Calculated properties

Ga4NP2As [Cm, monoclinic] by SevenNet-0 (machine-learned potential) → min. optical phonon freq. at Γ (imag. as negative) 71.66 cm⁻¹
MgAlInS2Te2 [C2] by PBEsol → min. optical phonon freq. at Γ (imag. as negative) 51.81 cm⁻¹
RbLi2SbBr6 [R-3, rhombohedral], -0.8% biaxial strain in the (0001) plane by PBEsol → min. optical phonon freq. at Γ (imag. as negative) 39.58 cm⁻¹
C2H4N2S2 [P21/c, monoclinic], at 4 GPa by HSE06+D3(BJ) → min. optical phonon freq. at Γ (imag. as negative) 88.39 cm⁻¹